Computed values

Task: estimate the DFT (r2SCAN) result for Fe2Ge3 (No. 54).
Answer: magnetic moment 0.00 μ_B/atom

Task: estimate the DFT (r2SCAN) result for Ta4WMn (No. 123).
Answer: bulk elastic modulus 234 GPa

Task: estimate the DFT (r2SCAN) result for Ca3Ru (R-3m).
Answer: ΔE_f 0.14 eV atom⁻¹

Task: estimate the DFT (r2SCAN) result for Li6WO6 (R-3).
Answer: energy above the convex hull 0.0 meV atom⁻¹, atomisation energy per atom 4.96 eV atom⁻¹, mass density 4.37 g/cm3 and formation enthalpy with spin-orbit coupling -2.301 eV atom⁻¹

Q: What does hybrid DFT (HSE06) give for Ti2ZnAl3 (No. 166) (remark: doubtful: a missing or small moment may come from starting with too little spin, or none)?
A: The average DOS within approximately ±0.2 eV of the Fermi level is 0.420 states/eV per atom.

Task: estimate the DFT (r2SCAN) result for Rh2AgB (No. 164) (remark: metallic, and in good metals electrons carry most of the heat).
Answer: Pugh ratio (K/G) 4.63, longitudinal sound velocity 4.45 km/s, speed of sound (transverse waves) 1.82 km/s, mean acoustic wave velocity 2.06 km/s, Debye temperature 260 K and κ_min 0.80 W/m-K

Q: What does DFT (r2SCAN) give for Ti2MnCoPt2Al2 (No. 115)?
A: The ⟨q_Bader⟩(Ti) is 1.48 e, the ⟨q_Bader⟩(Mn) is -0.47 e, the ⟨q_Bader⟩(Co) is -0.63 e, the ⟨q_Bader⟩(Pt) is -2.81 e and the ⟨q_Bader⟩(Al) is 1.88 e.

Task: estimate the hybrid DFT (HSE06) result for RbSnGeSiP3 (No. 36).
Answer: calculated bandgap 1.83 eV

Q: What does hybrid DFT (HSE06) give for La on Nb's site in Ca2LaNbO6 (Pc) (remark: further charges may be stable)?
A: The transition level ε(+3/+2) measured from the VBM is 0.24 eV, the transition level ε(+3/+2) measured down from the CBM is 4.86 eV, the transition level ε(+2/-2) measured from the VBM is 1.47 eV and the transition level ε(+2/-2) measured down from the CBM is 3.63 eV.

Task: estimate the r²SCAN+rVV10 result for BaLaSe2 (No. 194).
Answer: centre of gravity of the occupied Se 4p states with respect to the Fermi energy -4.05 eV

Q: What does HSE06@PBE give for Sr2MgSO6 (No. 225)?
A: The calculated minimum direct band gap is 4.215 eV.

Task: estimate the DFT (r2SCAN) result for RhPd3Sb2 (No. 72).
Answer: volume per atom 17.8 Å^3/atom

Q: What does r²SCAN+rVV10 give for Li2NpTe3 (No. 12)?
A: The minimum lithium–tellurium bond distance d_min is 2.97 angstrom and the minimum neptunium–tellurium bond distance d_min is 3.04 angstrom.

Task: estimate the PET-MAD-S 1.6 (machine-learned potential) result for TaNbAsN (No. 8).
Answer: volume per atom 14.0 Å^3/atom

Task: estimate the DFT (r2SCAN) result for YZnAl (No. 194).
Answer: width of the hyperbolic frequency range 0.00 eV and average imaginary part of the interband relative permittivity (800–2500 nm) 20

Q: What does DFT (r2SCAN) give for Pt2Cu5Ge (No. 55)?
A: The bulk elastic modulus is 182 GPa.